Simulation summary

Zr6Fe2Pd (space group Immm) by r2SCAN => unit-cell volume 703.4 Å³, number of atoms in the cell 36
orthorhombic Zr3VCN3 (space group Amm2) by PBE => unit-cell volume (Z = 2) 185.3 Å³
monoclinic NaLi2VF6 (space group P21/c) by PBE+U => unit-cell volume 233.0 Å³, number of formula units Z 2, volume per atom 11.65 Å³
orthorhombic MgSc3S (space group Cmmm) by BEEF-vdW => unit-cell volume 460.6 Å³, number of formula units Z 4, volume per atom 23.03 Å³
trigonal GeSi2C3 (space group P3m1) by PBE => unit-cell volume (12 atoms) 133.6 Å³
monoclinic BaSrMgLaTe4 (space group P2/m) by PET-OMat-S (machine-learned potential) => unit-cell volume 282.7 Å³, number of formula units Z 1, volume per atom 35.34 Å³
cubic VFe4Pd (space group F-43m) by PBEsol (remark: doubtful) => unit-cell volume 281.9 Å³, number of formula units Z 4, volume per atom 11.75 Å³
orthorhombic Mn4Fe3Al (space group Immm) by r2SCAN => unit-cell volume (Z = 2) 203.8 Å³